{"compound": "ZrMoSi", "space_group": "Pnma, no. 62", "method": "DFT (r2SCAN)", "volume [Å³ per atom]": 16.9}
{"compound": "AlBP2", "space_group": "R3m", "system": "+0.8% uniaxial strain along [0001]", "method": "DFT (PBEsol)", "volume [Å³ per atom]": 15.9}